DFT-PBEsol predicts that trigonal ordered Mg$_{0.5}$Zn$_{0.5}$O (space group P3m1, No. 156) (2 + 2 superlattice) has a mean lattice thermal conductivity at 300 K of 31.41 W/(m K), a lattice thermal conductivity across the c axis at 300 K of 37.83 W/(m K), a lattice thermal conductivity along the c axis at 300 K of 18.56 W/(m K) and a mean lattice thermal conductivity at 300 K with a single isotope of each element of 33.73 W/(m K).